Computed values

r2SCAN with HSE06 band edges gives carbon replacing oxygen in monoclinic bismuth sesquioxide (site 4e at 0.28 0.2 0.21) (remark: further charges may be stable) an emission width at 300 K (electron capture at charge -1) of 0.48 eV.
r2SCAN with HSE06 band edges gives fluorine replacing sulfur in Bi2 Cu1 K1 S4 in Cmc2₁ (site 4a at 0 0.43 0.01) an emission width at 300 K (hole capture at charge -3) of 0.38 eV.
r2SCAN with HSE06 band edges predicts that Si on Hf's site in Na2HfSi2O7 in P-1 (remark: further charges may be stable) has an emission width at 300 K (electron capture at charge +1) of 0.93 eV.
r2SCAN with HSE06 band edges gives lithium replacing strontium in Al2 Ge1 O6 Sr1 in C2/c (remark: further charges may be stable) an emission width at 300 K (electron capture at charge 0) of 0.81 eV.